Simulation summary

[SevenNet-0 (machine-learned potential)] orthorhombic CoAuIn2 in Cmmm: cell volume = 492.4 Å³, number of atoms in the cell = 24
[PBEsol] Na8Se3O in Pm-3m: volume of the conventional unit cell = 273.2 Å³, number of atoms in the cell = 12
[r²SCAN+rVV10] triclinic In24IrAs7Se48 in P1: cell volume V (Z = 1) = 2181 Å³
[r2SCAN] triclinic YZr4O9 in P1: unit cell volume (14 atoms) = 171.9 Å³
[LDA] trigonal MgTlBiCl6 in P312 (remark: doubtful: it relaxed to a cell whose proportions differ from the given one's by over 8%): volume of the conventional unit cell = 254.3 Å³, number of atoms in the cell = 9
[r2SCAN] dolomite-type SrMg(CO3)2: unit cell volume (hexagonal axes) = 343.8 Å³, number of atoms in the cell = 30
[r2SCAN] tetragonal TiWTc2 in I4/mmm: unit cell volume (16 atoms) = 238.6 Å³, volume per atom = 14.91 Å³
[LDA] trigonal Fe2Al in P-3m1: unit-cell volume (Z = 1) = 33.87 Å³, volume per atom = 11.29 Å³
[PBEsol] monoclinic Rb2SBr4I2 in C2/m: cell volume V (Z = 2) = 596.3 Å³, volume per atom = 33.13 Å³
[PET-OMAD-S (machine-learned potential)] tetragonal La2RhAl4Ge2 in I4/mmm: unit cell volume (Z = 2) = 365.9 Å³
[SevenNet-0 (machine-learned potential)] InGaSTe in Fmmm: unit cell volume = 902.4 Å³, number of formula units Z = 8
[r²SCANh] tetragonal SrMg2Ga2N4 in P4/m: cell volume (18 atoms) = 228.8 Å³, volume per atom = 12.71 Å³
[HSE06] hexagonal Ca4Cu3In2P5 in P-6m2: cell volume (14 atoms) = 291.1 Å³, volume per atom = 20.79 Å³
[r2SCAN] tetragonal VNiAl in P4mm: cell volume V = 75.96 Å³, number of atoms in the cell = 6
[r2SCAN] hexagonal ScTiTaMoC4 in P-6m2: unit-cell volume (16 atoms) = 173.9 Å³
[MACE-MPA-0 (machine-learned potential)] cubic V12GaCoRh2 in Fm-3: cell volume = 842.9 Å³, number of atoms in the cell = 64, volume per atom = 13.17 Å³
[HSE06] hexagonal LaBr3 in P63/m: unit-cell volume = 254.4 Å³, number of atoms in the cell = 8, volume per atom = 31.80 Å³
[LDA] cubic ordered Zn0.75Cd0.25S in P-43m: cell volume (8 atoms) = 159.3 Å³, volume per atom = 19.91 Å³
[r2SCAN] BaPdInGe2 in I4mm: cell volume V = 236.8 Å³, number of atoms in the cell = 10
[PET-OMAD-S (machine-learned potential)] monoclinic TaWS5 in C2/c: unit cell volume (28 atoms) = 591.2 Å³
[HSE06] tetragonal CsNaPo in P4/nmm: cell volume V = 261.6 Å³, number of formula units Z = 2
[r2SCAN] PtAg5 in P-62m: unit cell volume = 101.5 Å³, number of atoms in the cell = 6, volume per atom = 16.92 Å³
[PBE] cubic PbClI in F-43m: volume of the unit cell (12 atoms) = 430.1 Å³
[r²SCAN+rVV10] monoclinic KAu2BiP2 in C2/c: unit cell volume (Z = 4) = 592.8 Å³